DFT results

CaAuCd (Pnma) was studied in r2SCAN, where its V/N equals 23.5 Å^3/atom.

LaI2Br (P-1) was studied in r²SCAN+rVV10, where its V/N equals 36.5 Å^3/atom.

Within r²SCAN+rVV10, δ-zinc chloride is found to have a volumetric mass density of 3.12 g/cm3, a formation energy ΔEcp relative to the most competing phases of -736 meV/atom and an energy of cohesion of 2.86 eV per atom. When it is measured, the density is 2.98 g/cm³ (δ, calculated from lattice parameters). When ZnCl2 (phase not stated) is measured, the cohesive energy is 789.14 kJ/mol (standard enthalpy of atomisation at 298 K).

Within PBEsol, YAgO2 (P63/mmc) is found to have a theoretical band gap of 2.61 eV.

rutile-type osmium dioxide (+2% equibiaxial strain in (001)) was studied in r2SCAN, where its softest optical mode frequency at q = 0 (negative if unstable) equals 158.7 1/cm.

VTaSi2 (Pmmm) was studied in PET-MAD-S 1.6 (machine-learned potential), where its softest optical mode frequency at q = 0 (negative if unstable) equals -140.9 1/cm.

Within PBEsol, cadmium cyanamide (R-3m) is found to have a G_Hill of 24.24 GPa, an E_VRH of 67.20 GPa, an elastic stiffness c11 of 119.9 GPa, an elastic stiffness c12 of 61.39 GPa and an elastic stiffness c13 of 81.79 GPa.

TaNbW2S4Se4 (P-6m2) was studied in PBE+D3(BJ), where its theoretical band gap equals 0.00 eV.